DFT results

crystal; symmetry; case; theory; remark; result
CeLiPo2; R-3m, no. 166; -; HSE06; -; computed least direct gap 1.37 eV
AsGeK; P63mc, no. 186; -; r²SCAN+rVV10; -; energy of formation -0.40 eV/atom
Cu(NO3)2 (copper nitrate); P-1, no. 2; -; r²SCAN+U+rVV10; -; "field gradient Vzz (Cu) -20.8 ×10²¹ V/m²; field gradient's asymmetry (Cu) 0.04; quadrupole coupling size (Cu) 111 MHz; highest NQR line (Cu) 55.3 MHz; field gradient Vzz (N) -1.07 ×10²¹ V/m²; field gradient's asymmetry (N) 0.76"
PPrS4; I41/acd, no. 142; -; r2SCAN; -; "hole mass (in the ab plane) 2.8 m_e; hole mass (along c) 1.8 m_e"
alpha-Bi4Rh; -; -; r²SCAN+rVV10; -; nearest neighbours (Rh–Bi) 2.84 Å
Na3LiZr2Se6; C2/m; -; r2SCAN; -; mean electron mass 0.74 m_e
CGeHf3N; P-3m1, no. 164; -; r2SCAN; -; "interband ε2 (3 eV) 11; interband ε2 (5 eV) 6.8"
Mo-Pd-Au compound MoPd4Au; Pmmm, no. 47; -; r2SCAN; -; "interband ε2 (3 eV) 17; interband ε2 (5 eV) 5.6"
LiSr2BiO (lithium strontium bismuth oxide); P4/mmm, no. 123; -; SG4; -; lowest optical phonon at the zone centre (negative if imaginary) -168.2 cm⁻¹
Ag3Sn2Ge3P6; I-43m; -; r²SCAN + spin-orbit coupling; The undoped crystal's own electrons and holes change the coefficient by 10 μV/K or more up to 10¹⁸ per cm³ at 300 K, up to 10²⁰ at 600 K and up to 10²⁰ at 900 K, and the second set's often at heavier doping and lower temperature too. Those values, of which some even have their sign reversed, hang on the gap, and on giving electrons and holes the same relaxation time. r2SCAN usually makes a gap too narrow. HSE06 gives these bands a gap of 0.49 eV; "undoped conductivity over relaxation time (300 K) 0.021 ×10¹⁸ per Ω m s; undoped conductivity over relaxation time (600 K) 0.90 ×10¹⁸ per Ω m s; undoped conductivity over relaxation time (900 K) 3.5 ×10¹⁸ per Ω m s"
CuO7Rb4Si2; P-1, no. 2; -; r²SCAN and HSE06; -; static permittivity 6.1
Rb2CeScSe4 (rubidium cerium scandium selenide); P2/m, no. 10; -; r²SCAN+rVV10; -; mean electron mass 0.83 m_e
RbBe2F5; C2; electrons; HSE06 + spin-orbit coupling; -; "highest power factor over relaxation time (300 K) 3.2 ×10¹⁰ W/(m K² s); highest power factor over relaxation time (600 K) 9.0 ×10¹⁰ W/(m K² s); highest power factor over relaxation time (900 K) 16 ×10¹⁰ W/(m K² s)"
Ba2ZnGaN (barium zinc gallium nitride); P21/m, no. 11; -; r²SCAN+rVV10; -; "field gradient Vzz (Zn) -14.5 ×10²¹ V/m²; field gradient's asymmetry (Zn) 0.53; quadrupole coupling size (Zn) 42.8 MHz; highest NQR line (Zn) 12.3 MHz; field gradient Vzz (Ga) -9.88 ×10²¹ V/m²; field gradient's asymmetry (Ga) 0.27"
AgCuGa2O4 (silver copper gallium oxide); P-6m2, no. 187; (11-20) slab, outermost layer AgCuGa2O4, subsurface AgCuGa2O4, from the bulk band edges; r2SCAN; -; surface electron affinity 4.05 eV
breyite (calcium metasilicate); P-1, no. 2; point defect V_Ca, site multiplicity 2, Wyckoff letter i, coordinates 0.41, 0.77, 0.35; r²SCAN with HSE06 band edges; -; "zero phonon line (electron capture at charge -1) 4.20 eV; relaxation energy (electron capture at charge -1) 1.36 eV; mean phonon energy (electron capture at charge -1) 82 meV; lower bound on the Huang Rhys factor (electron capture at charge -1) 16.7; classical barrier to nonradiative capture (electron capture at charge -1) 1.48 eV; emission peak if radiative (electron capture at charge -1) 2.84 eV"